Ta₃Mo (space group Fm-3m, cubic); GGA-PBEsol; cell volume (Z = 4): 271.6 Å³; volume per atom: 16.97 Å³
AsSb2Se4 (space group R-3m); rVV10; volume of the conventional unit cell (hexagonal axes, Z = 3): 563.5 Å³; volume per atom: 26.83 Å³
LuRh7 (space group Fm-3m); GGA-PBEsol; unit cell volume: 458.6 Å³; number of formula units Z: 4; volume per atom: 14.33 Å³
CdZn3S4 (space group P-4m2); r²SCAN; unit-cell volume (8 atoms): 167.4 Å³
Ag₂PbSnS₂Se₂ (space group C2, monoclinic); r²SCAN; conventional cell volume (Z = 2): 419.0 Å³; volume per atom: 26.19 Å³
Nb₆IrAl (space group Pm-3, cubic); DFT-LDA; volume of the unit cell: 132.2 Å³; number of formula units Z: 1
Ga₆MoO₁₂ (space group R-3, rhombohedral); r²SCAN; unit cell volume (hexagonal axes, 57 atoms): 567.1 Å³; volume per atom: 9.950 Å³
Nb2VAu9 (space group P-3m1); GGA-PBEsol; cell volume V: 206.5 Å³; number of atoms in the cell: 12